DFT results

Zr<sub>4</sub>Sb<sub>3</sub> [I-43d]
functional: DFT-r2SCAN
cell volume (28 atoms): 645.1 Å³

SnSe2 [P2/m]
functional: r²SCAN+rVV10
cell volume: 945.4 Å³
number of formula units Z: 12

Sr2ZnN2 [I4/mmm]
functional: PET-MAD-S 1.6 (machine-learned potential)
volume of the conventional unit cell (Z = 2): 189.2 Å³

LaAuAs<sub>2</sub> [Pnma]
functional: DFT-r2SCAN
cell volume: 365.4 Å³
number of atoms in the cell: 16
volume per atom: 22.84 Å³

Y<sub>2</sub>CuO<sub>4</sub> [I4/mmm]
functional: MACE-MPA-0 (machine-learned potential)
unit cell volume (Z = 2): 178.4 Å³

LiZnF3 [R3c]
functional: DFT-r2SCAN
cell volume (hexagonal axes): 306.0 Å³
number of formula units Z: 6

BaY2Si6 [R-3m]
functional: DFT-PBEsol
volume of the unit cell (hexagonal axes, Z = 3): 547.8 Å³

In<sub>6</sub>PAs<sub>4</sub>Sb [P3m1]
functional: DFT-r2SCAN
unit cell volume (12 atoms): 349.4 Å³
volume per atom: 29.12 Å³

beta-cristobalite SiO<sub>2</sub> [I-42d]
functional: PBEsol+D3(BJ)
cell volume (12 atoms): 173.2 Å³
volume per atom: 14.44 Å³

Ag<sub>3</sub>Sn [Pm-3m]
functional: WC
volume of the conventional unit cell (4 atoms): 73.94 Å³

Pd<sub>2</sub>SiGe<sub>5</sub>P<sub>4</sub> [P1]
functional: DFT-PBEsol
unit cell volume: 217.8 Å³
number of formula units Z: 1

Pt8Zn4Si3Ge [Cm]
functional: MACE-MPA-0 (machine-learned potential)
volume of the unit cell: 516.4 Å³
number of formula units Z: 2

C<sub>20</sub>H<sub>14</sub>MnS<sub>10</sub> [P-1]
functional: LDA+U
remark: doubtful
unit-cell volume: 541.9 Å³
number of formula units Z: 1

Ba<sub>2</sub>Pt<sub>5</sub>Hg [P2/m]
functional: DFT-r2SCAN
unit cell volume: 203.4 Å³
number of formula units Z: 1

Na<sub>2</sub>LiS<sub>3</sub> [Amm2]
functional: DFT-PBEsol
conventional cell volume: 481.8 Å³
number of formula units Z: 4

SrI<sub>2</sub> [P-3m1]
functional: HSE06+D3
volume of the conventional unit cell (3 atoms): 128.6 Å³
volume per atom: 42.85 Å³